Within HSE06, ZnMg<sub>2</sub>BeSeTe<sub>3</sub> (Amm2) is found to have a shear sound speed (polycrystalline) of 2.184 km/s and a θ<sub>D</sub> from elastic constants of 239.9 K.
Within r2SCAN+U+rVV10, LiIn2CrBr6 (P21/c) is found to have a cell volume per atom of 27.2 Å^3/atom.
Tl2PbBr2F2 (I4/mmm) was studied in HSE06, where its calculated energy gap equals 3.40 eV.
Ir<sub>12</sub>Mg<sub>2</sub>P<sub>7</sub> (P-6) was studied in r2SCAN, where its unscreened free-electron (Drude) plasma energy equals 1.99 eV, its unscreened plasma energy (minimum over polarisation directions) equals 1.55 eV, its solar absorptance α<sub>s</sub> (opaque) equals 50 %, its visible transmittance T<sub>vis</sub> at a film thickness of 10 nm equals 24 %, its bandwidth of hyperbolic dispersion equals 0.00 eV and its interband ε<sub>2</sub> averaged over 800–2500 nm equals 27.
Within HSE06, TiMnAu4 (C2/m) is found to have a lowest optical phonon frequency at Γ (imaginary shown as negative) of 65.84 cm⁻¹.
Ga<sub>2</sub>AgY<sub>2</sub> (P4/mbm) was studied in r2SCAN, where its bandwidth of hyperbolic dispersion equals 0.00 eV and its interband ε<sub>2</sub> averaged over 800–2500 nm equals 32.
Within r2SCAN, Ga<sub>7</sub>Zn<sub>5</sub>Ba (Imm2) is found to have a Ba 5d contribution to N(E<sub>F</sub>) in states per eV per Ba atom of 0.35, a Zn 3d contribution to N(E<sub>F</sub>) in states per eV per Zn atom of 0.011, a Ga 4s contribution to N(E<sub>F</sub>) in states per eV per Ga atom of 0.11 and a Ga 4p contribution to N(E<sub>F</sub>) in states per eV per Ga atom of 0.27.
Within PET-OMat-S (machine-learned potential), Y2Ni4SnSi3 (Amm2) is found to have a ΔE<sub>f</sub> of -0.74 eV atom⁻¹.
Fe2ZnSi (P4/mmm) (+4.5% uniaxial strain along [001]) was studied in PBEsol, where its net spin moment equals 0.35 μB per atom.
PtNiRh<sub>10</sub> (I4/mmm) was studied in HSE06, where its calculated energy gap equals 0.00 eV.
Within r2SCAN+U, cobalt(II) pyroarsenate (P3) is found to have a net spin moment of 0.00 μB per atom.
chalcopyrite ZGP was studied in r2SCAN, where its maximum thickness-shear electromechanical coupling coefficient k² equals 0.1 %, its highest e<sub>31</sub>,f under substrate clamping equals 0.10 C/m² and its largest piezoelectric energy harvesting (PEH) figure of merit equals 0.1 GPa.
Within r2SCAN+U, WZrCa<sub>2</sub>O<sub>6</sub> (P2<sub>1</sub>/c) is found to have a ΔE to next VB (same spin) of 0.00 eV.
gallium trifluoride (Fd-3m) was studied in r2SCAN, where its E_above_hull equals 17 meV/atom, its E<sub>coh</sub> per atom equals 4.25 eV atom⁻¹ and its mass per unit volume equals 3.31 g/cm3. In the lab, GaF3 (R-3c) shows a cohesive energy of 4.35 eV per atom (heats of formation) and a density of 4.47 g/cm³ (298 K).
Pd4CuIn (C2/m) was studied in PET-OMAD-S (machine-learned potential), where its isotropic shear modulus μ (Hill approximation) equals 47.20 GPa, its E<sub>Hill</sub> equals 129.4 GPa, its Voigt-Reuss-Hill Poisson ratio ν<sub>VRH</sub> equals 0.370, its longitudinal sound speed in the polycrystalline material equals 4.511 km/s, its shear sound speed (polycrystalline) equals 2.046 km/s and its θ<sub>D</sub> from elastic constants equals 279.5 K.
Al<sub>3</sub>BeZr<sub>2</sub> (R-3m) was studied in r2SCAN, where its net spin moment equals 0.00 μB per atom.
Within r2SCAN, a (001) slab of W<sub>3</sub>Ta<sub>4</sub>Ti (Pmmm) (top layer TiTa, then W) is found to have an electron work function of 4.66 eV.
Within SOGGA, a neutral missing silicon atom (v<sub>Si</sub>) (next to 4 Fe) in IrFe<sub>3</sub>Sr<sub>4</sub>Si<sub>4</sub> (P-4m2) (24-atom simulation cell) is found to have a D(E) averaged from about 0.4 eV below to about 0.4 eV above E<sub>F</sub> of 0.862 states/eV per atom, a DOS spin polarization near E<sub>F</sub> of -12.68 %, a total spin magnetic moment of the cell of 4.887 μ_B and a maximum spin magnetic moment on a single atom of 1.492 μ_B.
C<sub>14</sub>H<sub>20</sub>Cl<sub>4</sub>N<sub>2</sub>O<sub>4</sub>U (P-1) was studied in HSE06, where its calculated energy gap equals 4.02 eV.
Within r2SCAN, HfCd<sub>2</sub>Na<sub>3</sub>O<sub>6</sub> (C2/m) is found to have a magnetic moment at the Cd site of 0.05 μ_B.
Ruddlesden-Popper Sr2SnO4 (I4/mmm) was studied in r2SCAN, where its C<sub>11</sub> equals 238 GPa, its C<sub>12</sub> equals 49.1 GPa, its C<sub>13</sub> equals 79.8 GPa, its C<sub>33</sub> equals 247 GPa, its C<sub>44</sub> equals 65.4 GPa and its C<sub>66</sub> equals 62.8 GPa.
Ca2Sc3GaB4O14 (R3) (on the lattice of Ca2Al3GaB4O14) was studied in HSE06, where its calculated direct gap E<sub>g</sub>,dir equals 6.642 eV.
Within r2SCAN, Sr4ZnIn (P4/mmm) is found to have an E<sub>coh</sub> per atom of 2.10 eV atom⁻¹ and a mass per unit volume of 3.75 g/cm3.
Within r2SCAN with HSE06 band edges, a cadmium self-interstitial (Cd<sub>i</sub>) in TlCdN<sub>3</sub>O<sub>6</sub> (R3) (equilibrated with the crystal's decomposition phases) (remark: further charges may be stable) is found to have a formation energy at the VBM for charge state +1 of 1.49 eV and a formation energy at the VBM for charge state 0 of 4.26 eV.
Ag on Zn's site in AgZn2AlSe4 (I-42m) (in the growth that favours it most) was studied in r2SCAN with HSE06 band edges, where its energy of defect formation with the Fermi level at the gap centre equals 0.13 eV.
V<sub>2</sub>Ti<sub>2</sub>Si<sub>4</sub>As<sub>3</sub>P (I4mm) was studied in r2SCAN, where its bulk modulus K equals 148 GPa.
Within PBEsol, ZnSiSe (P3m1) is found to have a bulk modulus K of 69 GPa.
Within r2SCAN with spin–orbit coupling, conduction-band electrons in silicon dioxide (Ibam) is found to have a Seebeck coefficient at 900 K and a carrier concentration of 1e+18 cm⁻³ of -549 μV K⁻¹, a Seebeck coefficient at 900 K and a carrier concentration of 1e+19 cm⁻³ of -352 μV K⁻¹ and a Seebeck coefficient at 900 K and a carrier concentration of 1e+20 cm⁻³ of -168 μV K⁻¹.
monoclinic Mg3AsBr3 (Pm) was studied in r2SCAN+D3(BJ), where its calculated direct gap E<sub>g</sub>,dir equals 2.103 eV.
BiBaCs (Pnma) was studied in r2SCAN, where its mass per unit volume equals 5.21 g/cm3, its energy relative to the most stable decomposition products equals -52 meV/atom and its E<sub>coh</sub> per atom equals 2.59 eV atom⁻¹.
C<sub>10</sub>H<sub>8</sub>AgClN<sub>2</sub> (C2/c) was studied in r2SCAN+rVV10 shifted to the HSE06 gap, where its calculated E<sub>onset</sub> − E<sub>g</sub> equals 0.02 eV, its absorption threshold for vertical transitions at α = 10 μm⁻¹ equals 4.02 eV, its optical absorption coefficient for vertical transitions at a wavelength of 589 nm equals 0.00 per μm and its ideal solar cell efficiency for a 0.5 μm thick absorber with direct absorption only equals 8.4 %.
Al<sub>3</sub>Cu<sub>2</sub>Ru (P-3m1) was studied in PET-OMat-S (machine-learned potential), where its bulk modulus K equals 144 GPa.